First-principles data

Calculations on tetragonal CoLa2O4 in I4/mmm with GGA-PBE (remark: other calculations of this phase find no net moment) yield a net moment per formula unit of 1.59 μB. Calculations on CdMoTeO6 in P-421m with r2SCAN meta-GGA yield a total magnetic moment of 0.00 μB per formula unit. Calculations on trigonal Te2TlY in P-3m1 with r2SCAN+rVV10 yield a magnetic moment of 0.00 μB per formula unit. With r2SCAN meta-GGA, we obtain for rhombohedral Ba2CuF2Pt in R3m a net magnetic moment of 0.00 μB/formula unit. Calculations on cubic Cu4InLu in F-43m with r2SCAN meta-GGA yield a total spin moment per formula unit of 0.00 μB. Calculations on trigonal O6SnTa2 in P-31m with HSE06 hybrid DFT yield a net moment per formula unit of 0.00 μB. With HISS, we obtain for YInRu2O7 in Imma (remark: not the ground state) a total magnetic moment of 4.00 μB/formula unit. Calculations on cubic Co6La12Si in Im-3 with r2SCAN meta-GGA yield a magnetic moment of 0.67 μB/formula unit. Calculations on rhombohedral Au3K3Sb2 in R-3m with r2SCAN+rVV10 yield a net magnetic moment per formula unit of 0.00 μB. Calculations on orthorhombic DyIn2Ni in Cmcm with PBEsol+U (remark: another spin order may be lower) yield a net magnetic moment of 5.19 μB per formula unit. Calculations on Gd3Au6Al2 in Im-3m with PBE+U (remark: another spin order may be lower) yield a net moment of 22.81 μB/formula unit. With GGA-PBEsol, we obtain for Sr2CoPd3Zn4 in P-4m2 a total magnetic moment per formula unit of 0.34 μB. With r2SCAN+U, we obtain for monoclinic F7Fe4O in Cc a magnetic moment of 0.00 μB per formula unit. With r2SCAN+U, we obtain for monoclinic CrF4V in P2_1/c a total spin moment per formula unit of 7.00 μB. Calculations on orthorhombic AlCu2NaP2 in Ibam with vdW-DF3-opt2 yield a magnetic moment of 0.00 μB per formula unit. With r2SCAN+U, we obtain for orthorhombic CeO7U2 in Imm2 a total spin moment per formula unit of 0.00 μB. With PBE+U, we obtain for tetragonal Au2CdGd2 in P4/mbm a magnetic moment per formula unit of 15.24 μB. With WC, we obtain for rhombohedral Co5NiPt2 in R3m (remark: another spin order may be lower) a magnetic moment per formula unit of 9.75 μB. With r2SCAN meta-GGA, we obtain for Mg5Rh2Pd in Immm a net magnetic moment of 0.00 μB/formula unit. With r2SCAN meta-GGA, we obtain for tetragonal Au2FeMn in I4/mmm a magnetic moment of 0.00 μB/formula unit. With GGA-PBE, we obtain for monoclinic As4Fe3Li4MnO16 in Pm (remark: not the ground state) a total magnetic moment per formula unit of 17.00 μB. With r2SCAN+U, we obtain for triclinic BaFe5O7 in P1 a net moment per formula unit of 4.00 μB. With r2SCAN+rVV10, we obtain for Ni3As2O8 in P-1 (remark: other calculations of this phase find no net moment) a total magnetic moment per formula unit of 6.00 μB. Calculations on tetragonal Ir8MnRe in P4/m with GGA-PBEsol (remark: another spin order may be lower) yield a magnetic moment of 2.17 μB per formula unit. With r2SCAN+U+rVV10, we obtain for triclinic Ca4Ni3O12 in P-1 a magnetic moment of 0.00 μB per formula unit. Calculations on pyrophanite (MnO3Ti) with vdW-DF-cx (remark: in its own antiferromagnetic order) yield a total magnetic moment of 0.00 μB/formula unit. With TASK, we obtain for monoclinic GdKO3Pd in C2/m (remark: other calculations of this phase find no net moment) a magnetic moment of 7.00 μB/formula unit. With r2SCAN meta-GGA, we obtain for orthorhombic LaMgO4Y in Pnma a magnetic moment of 0.00 μB/formula unit. Calculations on orthorhombic B2Ba2PdPt2 in Cmcm with r2SCAN meta-GGA yield a total magnetic moment of 0.00 μB per formula unit. Calculations on tetragonal CuGe2P2 in I-4 with GGA-PBEsol yield a total spin moment of 0.00 μB/formula unit. With r2SCAN meta-GGA, we obtain for cubic Br6Rb2U in Fm-3m a magnetic moment of 2.00 μB/formula unit. Calculations on monoclinic CrCu16S32Sn8Zn7 in C2 with HSEsol (remark: the magnetic order is undecided) yield a magnetic moment of 4.00 μB/formula unit.